Simulation summary

Within PBEsol+DMFT, IrCo₅Ag₂ (space group Amm2) (+0.5% uniaxial strain along [001]) is found to have a linear specific heat coefficient γ of 275.36 mJ/(mol K²).
CoGe (space group Pnma) was studied in PBEsol+DMFT, where its linear specific heat coefficient γ equals 5.306 mJ/(mol K²).
Within PBEsol+DMFT, Fe₃B (space group I4̄2m) (+1.5% biaxial strain in the (001) plane) is found to have a linear specific heat coefficient γ of 48.40 mJ/(mol K²).
NbFe₂Pt (space group P4/mmm) was studied in PBEsol+DMFT, where its linear specific heat coefficient γ equals 29.704 mJ/(mol K²).
Within PBEsol+DMFT, the (100) surface of Pd2Ni (space group C2/m) (9.8 Å film) is found to have a linear specific heat coefficient γ of 30.69 mJ/(mol K²).
Sc₂CoAlGe (space group C2/m) was studied in PBEsol+DMFT, where its linear specific heat coefficient γ equals 8.310 mJ/(mol K²).
Within PBEsol+DMFT, TiCoCu4 (space group F-43m) is found to have a linear specific heat coefficient γ of 27.240 mJ/(mol K²).
L12 VPd₃ was studied in PBEsol+DMFT, where its linear specific heat coefficient γ equals 73.52 mJ/(mol K²).
Within PBEsol+DMFT, a (0001)-oriented film of Cr₃N₂ (about 7 Å thick, with P for the outermost N) is found to have a linear specific heat coefficient γ of 21.515 mJ/(mol K²).
Within PBEsol+DMFT, V₃Nb₃Ge₂Si (space group P6̄2m) (at 20 GPa) is found to have a linear specific heat coefficient γ of 40.023 mJ/(mol K²).
V₄ZrS₁₀ (space group P3̄m1) (-3% biaxial strain in the (0001) plane) was studied in PBEsol+DMFT, where its linear specific heat coefficient γ equals 42.90 mJ/(mol K²).
A two-dimensional structure of TiTe₂ (space group R3̄m) (1 layer) was studied in PBEsol+DMFT, where its linear specific heat coefficient γ equals 4.539 mJ/(mol K²).
Measurements on Mn2B (phase not stated) find a Sommerfeld coefficient of 13.761 mJ/(mol K²). Within PBEsol+DMFT, Mn₂B (space group I4/mcm) is found to have a linear specific heat coefficient γ of 7.332 mJ/(mol K²).
Within PBEsol+DMFT, RuCo₂Ni₂ (space group R3̄m) is found to have a linear specific heat coefficient γ of 61.45 mJ/(mol K²).
A (110)-oriented film of Ti₃WRu₂ (about 9 Å thick, with Ir for the outermost Ru) was studied in PBEsol+DMFT, where its linear specific heat coefficient γ equals 13.500 mJ/(mol K²).
TbRu₄Au (space group F4̄3m) was studied in PBEsol+DMFT, where its linear specific heat coefficient γ equals 41.820 mJ/(mol K²).